* MgGe(PO4)2 (C2/m): DFT (r2SCAN) ⟨V_Bader⟩(Mg) 5.0 Å³, ⟨V_Bader⟩(Ge) 5.9 Å³, ⟨V_Bader⟩(P) 2.8 Å³, ⟨V_Bader⟩(O) 13.6 Å³
* Cs3Ag2PdF9 (P-3m1): DFT (r2SCAN) ⟨V_Bader⟩(Cs) 31.2 Å³, ⟨V_Bader⟩(Ag) 16.5 Å³, ⟨V_Bader⟩(Pd) 11.6 Å³, ⟨V_Bader⟩(F) 13.7 Å³
* In2Ga5 (C2/m): DFT (r2SCAN) ⟨V_Bader⟩(In) 24.4 Å³, ⟨V_Bader⟩(Ga) 19.7 Å³
* Pd2CuBi (Fm-3m): DFT (r2SCAN) ⟨V_Bader⟩(Pd) 17.5 Å³, ⟨V_Bader⟩(Cu) 13.0 Å³, ⟨V_Bader⟩(Bi) 19.5 Å³
* Pb5I2F8 (R3m): r2SCAN+rVV10 ⟨V_Bader⟩(Pb) 21.2 Å³, ⟨V_Bader⟩(I) 42.5 Å³, ⟨V_Bader⟩(F) 13.3 Å³
* RbBiCdTe3 (P21/m): r2SCAN+rVV10 ⟨V_Bader⟩(Rb) 29.6 Å³, ⟨V_Bader⟩(Bi) 26.6 Å³, ⟨V_Bader⟩(Cd) 22.5 Å³, ⟨V_Bader⟩(Te) 46.8 Å³
* TaRhCu2 (I-4m2): DFT (r2SCAN) ⟨V_Bader⟩(Ta) 13.3 Å³, ⟨V_Bader⟩(Rh) 16.8 Å³, ⟨V_Bader⟩(Cu) 12.0 Å³
* RbBiZnTe3 (P2_1/m): r2SCAN+rVV10 ⟨V_Bader⟩(Rb) 29.4 Å³, ⟨V_Bader⟩(Bi) 26.1 Å³, ⟨V_Bader⟩(Zn) 16.4 Å³, ⟨V_Bader⟩(Te) 46.1 Å³